DFT results

gamma-Mg<sub>2</sub>GeO<sub>4</sub>
functional: DFT-r2SCAN
mean static relative permittivity ε<sub>s</sub>: 8.0
mean polar phonon frequency: 87 meV
average phonon energy ⟨ħω⟩: 53 meV

AgInS2 (space group Pna21)
functional: DFT-r2SCAN
mean static relative permittivity ε<sub>s</sub>: 9.5
mean polar phonon frequency: 34 meV
average phonon energy ⟨ħω⟩: 21 meV